Computed values

Rb2PdTe3O12 (space group R-3m)
functional: r2SCAN meta-GGA
mean Bader atomic volume of rubidium: 26.9 Å3
mean Bader atomic volume of palladium: 10.9 Å3
mean Bader atomic volume of tellurium: 8.5 Å3
mean Bader atomic volume of oxygen: 14.0 Å3